DFT results

Compound & Symmetry & Method & Remark & Result \\
\hline
IrO2 & Pa-3 & r²SCAN & - & Ir phonon band center 208 cm^-1; O phonon band center 547 cm^-1 \\
silicon aluminum oxynitride glass (Al/(Si+Al) = 0.18, N/(N+O) = 0.23) & - & r²SCAN+rVV10 & a learned potential made the glass & density 2.536 g/cm3; elastic modulus 108.045 GPa; average cation coordination number 3.991; mean bond distance 1.680 Å; ΔE$_{f}$ -2.465 eV per atom \\